Simulation summary

monoclinic Cd2MgHg2ZnS6 (Cm) was studied in DFT (r2SCAN), where its calculated smallest direct gap equals 1.252 eV. Within r²SCAN+rVV10, orthorhombic Ag8SnTe6 (Pmn21) is found to have an electron density of states mass of 0.19 m_e, an effective density of conduction states at 300 K of 2.2e+18 per cm³, a distance to the next conduction band of 0.42 eV, a hole mass of 0.71 m_e, a hole density of states mass of 0.93 m_e and an effective density of valence states at 300 K of 2.3e+19 per cm³. the triclinic C6H3B3F9K3 (010) surface (P-1) (F termination above KHF) was studied in r²SCAN+rVV10, where its outer atoms move out from slab middle (F) equals -0.14 Å. Within DFT (r2SCAN), perovskite LiEuH3 is found to have a site moments (Eu) of 6.76 μB.